{"compound": "hexagonal BaPdO3", "space_group": "P63cm", "system": "at a temperature of 300 K", "method": "r²SCAN", "lattice contribution to thermal conductivity in the isotopically pure limit [W/(m·K)]": 11, "heat capacity at constant volume (Cv) [MJ/(m³ K)]": 2.19, "mode-heat-capacity-weighted average anharmonic linewidth as a percentage of frequency": 1.4, "cubic anharmonic force as a percentage of the harmonic force at classical thermal displacements": 15}